First-principles data

Calculations on ZnNbF6 (P312, trigonal) with DFT (r2SCAN) yield a unit cell volume (8 atoms) of 103.8 Å³ and a volume per atom of 12.97 Å³.

Calculations on inverse Heusler Mn2CoSi with DFT (r2SCAN) (remark: doubtful) yield a unit-cell volume of 179.1 Å³ and a number of formula units Z of 4.

Calculations on SnReS4 (R3m) with rVV10 yield a unit cell volume (hexagonal axes, 18 atoms) of 374.0 Å³.

With r²SCANh, we obtain for Zn3Mo2O9 (P21/m, monoclinic) a volume of the conventional unit cell of 408.0 Å³, a number of formula units Z of 2 and a volume per atom of 14.57 Å³.

With rSCAN, we obtain for Rb2SeCl4Br2 (I4/mmm, tetragonal) a conventional cell volume (18 atoms) of 538.8 Å³ and a volume per atom of 29.93 Å³.

With DFT (r2SCAN), we obtain for BaCaTa2O6 (P4/mmm) a volume of the conventional unit cell (10 atoms) of 132.0 Å³.

Calculations on Ti2VO6 (P42/mnm, tetragonal) with r²SCAN+U yield a cell volume of 184.3 Å³ and a number of atoms in the cell of 18.

With r²SCAN+rVV10, we obtain for CuCdGaS3 (Cm, monoclinic) a unit cell volume (Z = 2) of 244.8 Å³ and a volume per atom of 20.40 Å³.

Calculations on ZrTiSn2C4 (P3m1, trigonal) with HSE12s yield a volume of the unit cell of 121.7 Å³ and a number of formula units Z of 1.

Calculations on filled skutterudite EuRu4Sb12 with DFT (r2SCAN) yield a volume of the unit cell of 814.6 Å³ and a number of formula units Z of 2.

With CAM-B3LYP, we obtain for CaO2 (calcium peroxide) (Pna21, orthorhombic) a volume of the unit cell (Z = 4) of 149.9 Å³.

With DFT (r2SCAN), we obtain for YPt5Al2 (I4/mmm, tetragonal) a volume of the unit cell of 252.6 Å³ and a number of atoms in the cell of 16.

With LDA+U, we obtain for tetragonal scheelite bismuth vanadate a volume of the conventional unit cell of 296.5 Å³ and a number of formula units Z of 4.

With DFT (PBE), we obtain for Ba3Gd2Sc2O9 (R3) a unit cell volume (hexagonal axes, Z = 3) of 784.3 Å³.

With DFT (r2SCAN), we obtain for MnRh4Zn2Sn (P4/mmm, tetragonal) a unit cell volume of 114.2 Å³ and a number of formula units Z of 1.

Calculations on CsMn2Zn2As3 (P4mm) with DFT (r2SCAN) yield a cell volume V of 188.2 Å³ and a number of atoms in the cell of 8.